First-principles data

intermetallic Ba$_4$Ag$_2$Au$_5$ (P2/m)
functional: r2SCAN
reflectivity at 450 nm: 41 %
reflectivity at 550 nm: 46 %
reflectivity at 633 nm: 46 %
reflectivity at 650 nm: 46 %

MgZn2-type CaAl$_2$
functional: r2SCAN
reflectivity at 450 nm: 61 %
reflectivity at 550 nm: 57 %
reflectivity at 633 nm: 56 %
reflectivity at 650 nm: 57 %

calcium scandium platinum germanide (Ca$_2$ScPt$_7$Ge$_3$) (I$\bar{4}$m2)
functional: r2SCAN
reflectivity at 450 nm: 52 %
reflectivity at 550 nm: 58 %
reflectivity at 633 nm: 58 %
reflectivity at 650 nm: 58 %

intermetallic Mg$_2$Pd$_3$Sn (R$\bar{3}$m)
functional: r2SCAN
reflectivity at 450 nm: 53 %
reflectivity at 550 nm: 66 %
reflectivity at 633 nm: 66 %
reflectivity at 650 nm: 66 %